DFT results

Sc2SnO5 [P-1] | r2SCAN+rVV10 | total spin moment per formula unit 0.00 μB
Sn4Ir [P3_121, trigonal] | DFT (PBE) | total spin moment per formula unit 0.00 μB
BiZrBa [I4/mmm, tetragonal] | r2SCAN+rVV10 | total spin moment per formula unit 0.00 μB
In2GdNaBr6 [C2, monoclinic] | DFT (r2SCAN) | total spin moment per formula unit 7.0 μB
IrZrSc3 [C2/m, monoclinic] | DFT (r2SCAN) | total spin moment per formula unit 0.38 μB
Al7Pd2Ti [I4/mmm, tetragonal] | DFT (r2SCAN) | total spin moment per formula unit 0.00 μB
Y3Gd2P4 [P-3m1, trigonal] | r2SCAN+rVV10 (remark: the magnetic order is undecided) | total spin moment per formula unit 0.00 μB
Y4Ge5Si2 [P2/m] | DFT (r2SCAN) | total spin moment per formula unit 0.00 μB
ZnIrNi2 [Cm, monoclinic] | DFT (r2SCAN) | total spin moment per formula unit 0.00 μB
RhPtAl2 [Fm-3m] | DFT (PBEsol) | total spin moment per formula unit 0.00 μB
full-Heusler GaCo2Fe | PBEsol+SOC | total spin moment per formula unit 4.99 μB
Ca2CrTaO6 [P21/m] | r2SCAN+U | total spin moment per formula unit 0.00 μB
SnBe7Cd24O32 [Cm, monoclinic] | hybrid DFT (HSE06) | total spin moment per formula unit 0.00 μB
Au3PdNi8 [P-6m2, hexagonal] | DFT (LDA) (remark: another spin order may be lower) | total spin moment per formula unit 3.90 μB
Li2FeO3 [C2/m] | LDA+U (remark: other calculations of this phase find no net moment) | total spin moment per formula unit 4.00 μB
AlCs2Br5 [I4/mcm, tetragonal] | r2SCAN+rVV10 | total spin moment per formula unit 0.00 μB